Calculated properties

Within r2SCAN meta-GGA, InIrLa₃ (space group P2₁/m, no. 11) is found to have a colour CIELAB (L*) of 78, a colour CIELAB (a*) of 2, a colour CIELAB (b*) of 5 and a colour CIELAB (C*) of 6. Within DFT (PBEsol), pyrite-type PbO₂ (+0.5% isotropic strain within the (001) plane) is found to have an energy relative to the unstrained cell of 0.289 meV/atom and a mean in-plane stress, positive in tension of 0.995 GPa. SnAu₇ (space group Fm3̄m, no. 225) was studied in HSE12, where its lowest optical phonon at the zone centre (negative if imaginary) equals 35.11 cm⁻¹. Cu(111) on top of HfO₂(111) (baddeleyite type) was studied in r²SCAN+rVV10, where its spacing equals 1.64 Å. Within HSE06+SOC, free holes in Sr₂LiGe₃ (space group Fmmm, no. 69) is found to have a highest power factor over relaxation time (300 K) of 0.088 ×10¹⁰ W/(m K² s), a highest power factor over relaxation time (600 K) of 0.20 ×10¹⁰ W/(m K² s) and a highest power factor over relaxation time (900 K) of 0.20 ×10¹⁰ W/(m K² s). Ba(XeF2)5(AsF6)2 (space group Fmmm) was studied in r2SCAN meta-GGA, where its electrons per atom (filled shells, Xe 5p) equals 4.6, its band centre from the valence band top (filled shells, Xe 5p) equals -2.36 eV, its electrons per atom (filled shells, F 2p) equals 5.5 and its band centre from the valence band top (filled shells, F 2p) equals -2.76 eV. Within r²SCAN+rVV10, CeRb₂Br₂Cl₄ (space group I4/mmm, no. 139) is found to have an electron density of states mass of 40 m_e, an effective density of conduction states at 300 K of 6.2e+21 per cm³, a distance to the next conduction band of 0.20 eV, a hole mass of 1.8 m_e, a hole density of states mass of 4.8 m_e and an effective density of valence states at 300 K of 2.6e+20 per cm³. Within DFT (PBEsol), the (100) surface plane of InPd₂Gd₂ (space group P4/mbm, no. 127) (3.8 Å thick film) is found to have a theoretical band gap of 0.0 eV. Within r²SCAN+rVV10, Tl3AgI5 (space group P-62c) is found to have an energy above hull of 0.0 meV/atom, a cohesive energy of 2.51 eV/atom, a density of 7.22 g/cm³ and a formation energy with spin-orbit coupling of -0.509 eV/atom. Within r2SCAN meta-GGA, GdSn2 (space group Cmcm) is found to have an electrons per atom (filled shells, Sn 5p) of 2.6 and a band centre from the Fermi level (filled shells, Sn 5p) of -2.36 eV. Within r²SCAN+SOC, SnTe (space group Pnma, no. 62) (remark: The undoped crystal's own electrons and holes change the coefficient by 10 μV/K or more up to 10¹⁸ per cm³ at 300 K, up to 10¹⁹ at 600 K and up to 10²⁰ at 900 K, and the second set's often at heavier doping and lower temperature too. Those values, of which some even have their sign reversed, hang on the gap, and on giving electrons and holes the same relaxation time. r2SCAN usually makes a gap too narrow. HSE06 gives these bands a gap of 0.37 eV) is found to have a undoped conductivity over relaxation time (c, 300 K) of 0.024 ×10¹⁸ per Ω m s, a undoped conductivity over relaxation time (c, 600 K) of 0.49 ×10¹⁸ per Ω m s and a undoped conductivity over relaxation time (c, 900 K) of 1.6 ×10¹⁸ per Ω m s. V₂FeAgO₇ (space group P1̄, no. 2) was studied in r²SCAN+U, where its rms displacement along one axis at 0 K (Ag) equals 0.050 Å, its rms displacement along one axis at 0 K (Fe) equals 0.041 Å, its rms displacement along one axis at 0 K (V) equals 0.039 Å and its rms displacement along one axis at 0 K (O) equals 0.065 Å. perovskite ZrBaS₃ was studied in r²SCANh, where its magnetic moment equals 0.0 μB/atom. CoHoCsSe₃ (space group Cmcm, no. 63) was studied in r²SCAN+rVV10 (remark: without LO-TO splitting), where its highest zone-center phonon equals 250 cm-1. a BaₓCa₁₋ₓHfO₃ (x = 0.5)/PbZrO₃ heterostructure (substrate: LaInO₃(001)) was studied in a dielectric-dependent hybrid+SOC (remark: this method failed a lab check: barrier for electrons), where its electron barrier from the first layer into the second equals -1.346 eV. SnPdS₃ (space group C2/m, no. 12) was studied in r²SCAN+SOC (remark: The undoped crystal's own electrons and holes change the coefficient by 10 μV/K or more up to 10¹⁸ per cm³ at 900 K, and the second set's often at heavier doping and lower temperature too. Those values hang on the gap, and on giving electrons and holes the same relaxation time. r2SCAN usually makes a gap too narrow. HSE06 gives these bands a gap of 1.97 eV), where its undoped conductivity over relaxation time (best conducting, 600 K) equals 0.00012 ×10¹⁸ per Ω m s, its undoped conductivity over relaxation time (best conducting, 900 K) equals 0.0095 ×10¹⁸ per Ω m s, its undoped conductivity over relaxation time (second, 600 K) equals 0.00010 ×10¹⁸ per Ω m s, its undoped conductivity over relaxation time (second, 900 K) equals 0.0072 ×10¹⁸ per Ω m s, its undoped conductivity over relaxation time (third, 600 K) equals 4e-05 ×10¹⁸ per Ω m s and its undoped conductivity over relaxation time (third, 900 K) equals 0.0029 ×10¹⁸ per Ω m s.